Computed values

triclinic BaNb₂F₁₂ (P1); r2SCAN (remark: signs depend on the cell's orientation); r22^ion 2.62 pm/V; r12^ion -2.14 pm/V; r61^ion -1.89 pm/V; r53^ion -0.76 pm/V; r42^ion -0.69 pm/V; r51^ion -0.67 pm/V
CsGaSb2 (C2/c); r²SCAN+rVV10; average Bader charge of Cs 0.73 e; average Bader charge of Ga 0.21 e; average Bader charge of Sb -0.47 e